With r2SCAN+rVV10, we obtain for Fr2CuCrSe4 (Fddd) a unit cell volume (64 atoms) of 2063 Å³.

Calculations on rock-salt HfN with GGA-PBE yield a unit cell volume of 94.14 Å³ and a number of formula units Z of 4.

Calculations on ZrNa<sub>2</sub>Cl<sub>6</sub> (R-3) with r2SCAN+rVV10 yield a unit cell volume (hexagonal axes) of 689.0 Å³ and a number of formula units Z of 3.

Calculations on MnNi<sub>2</sub> (P-3m1) with MEAM (force field) (remark: not the ground state; doubtful) yield a unit cell volume of 34.67 Å³, a number of atoms in the cell of 3 and a volume per atom of 11.56 Å³.

With GGA-PBEsol, we obtain for InZnTi (P6<sub>3</sub>/mmc) a unit cell volume (Z = 2) of 102.9 Å³.

Calculations on Ta3W2Si3 (Imm2) with GGA-PBEsol yield a unit cell volume (Z = 2) of 249.8 Å³ and a volume per atom of 15.61 Å³.

With BEEF-vdW, we obtain for PtSnHfSe<sub>5</sub>S (P1) a unit cell volume of 246.4 Å³ and a number of formula units Z of 1.

With r2SCAN meta-GGA, we obtain for Cu<sub>2</sub>O<sub>2</sub>S (I-4) a unit cell volume of 288.4 Å³, a number of atoms in the cell of 20 and a volume per atom of 14.42 Å³.

With r2SCAN+rVV10, we obtain for SnRuSi<sub>2</sub>As<sub>5</sub> (P-1) a unit cell volume of 1162 Å³ and a number of formula units Z of 6.

Calculations on Al<sub>3</sub>GaCo<sub>2</sub>Mn<sub>2</sub> (C2/m) with r2SCAN meta-GGA yield a unit cell volume (16 atoms) of 202.7 Å³ and a volume per atom of 12.67 Å³.

Calculations on Ni<sub>2</sub>FeMo<sub>3</sub>C (Fd-3m) with r2SCAN meta-GGA yield a unit cell volume (112 atoms) of 1359 Å³ and a volume per atom of 12.13 Å³.

With DFT-LDA, we obtain for NiCuLuBaO<sub>5</sub> (P4mm) a unit cell volume of 102.9 Å³ and a number of atoms in the cell of 9.